First-principles data

## SrAuSn2 in Cmcm
r2SCAN results
unit cell volume (Z = 4): 443.0 Å³
volume per atom: 27.69 Å³

## CuInSn2O6 in R3
MACE-MPA-0 (machine-learned potential) results
unit cell volume (hexagonal axes, 30 atoms): 383.8 Å³

## Cs2AgTaTe4 in C2
r2SCAN+rVV10 results
unit cell volume: 646.1 Å³
number of formula units Z: 2
volume per atom: 40.38 Å³

## Ga2Al2Sb3P in P3m1
PBEsol results
unit-cell volume: 212.5 Å³
number of formula units Z: 1

## WPt3In2 in P4/mmm
SCAN+rVV10 results
volume of the conventional unit cell: 97.51 Å³
number of atoms in the cell: 6

## Rb2VMnF6 in Fm-3m
r2SCAN results
unit cell volume (40 atoms): 591.8 Å³

## NbInF3 in Pm-3m
SCAN results
cell volume V (Z = 1): 80.15 Å³

## CrNi2Ga2 in P4/nmm
r2SCAN results
cell volume V (80 atoms): 972.0 Å³

## YTiNbO6 in P2_1/c
HSE06 results
volume of the unit cell: 419.8 Å³
number of formula units Z: 4
volume per atom: 11.66 Å³

## Ag2MgSnS4 in I-42m
r2SCAN+rVV10 results
volume of the conventional unit cell (16 atoms): 376.6 Å³
volume per atom: 23.54 Å³

## Tm3PbB in Pm-3m
PET-OMat-S (machine-learned potential) results
cell volume V: 122.0 Å³
number of formula units Z: 1

## NaAgF5 in C2/c
r2SCAN results
unit cell volume (Z = 4): 431.5 Å³
volume per atom: 15.41 Å³

## LaAuO in R-3m
HSE06 results
unit cell volume (hexagonal axes): 385.3 Å³
number of formula units Z: 6
volume per atom: 21.40 Å³

## V5Ta in P-62m
r2SCAN+rVV10 results
volume of the conventional unit cell: 86.23 Å³
number of atoms in the cell: 6

## Y2Pt4InGa in P-3m1
PET-OMAD-S (machine-learned potential) results
unit cell volume: 152.5 Å³
number of formula units Z: 1

## SiSn in Imm2
GFN1-xTB (tight binding) results
cell volume V: 325.3 Å³
number of atoms in the cell: 12
volume per atom: 27.11 Å³

## TiNb8C6As4 in P2/m
r2SCAN results
unit cell volume: 265.8 Å³
number of atoms in the cell: 19

## B2 TiRu
PBE+D3 results
unit cell volume (Z = 1): 28.26 Å³

## Ca5Ag2Sn in I4/mcm
r2SCAN results
unit cell volume: 962.6 Å³
number of formula units Z: 4

## Pt4SeS3 in P-4m2
r2SCAN results
conventional cell volume: 155.0 Å³
number of formula units Z: 1

## Hf4Mo in I4/m
vdW-DF3-opt1 results
unit-cell volume: 200.5 Å³
number of atoms in the cell: 10

## SnGe8Si in Cm
PET-OMat-S (machine-learned potential) results
cell volume V (20 atoms): 492.8 Å³

## B11 ZrAg in P4/nmm
revPBE+D3 results
cell volume V: 76.52 Å³
number of atoms in the cell: 4

## Zn8Ga4TaSb3N16 in P-4
r2SCAN results
unit cell volume: 397.8 Å³
number of atoms in the cell: 32
volume per atom: 12.43 Å³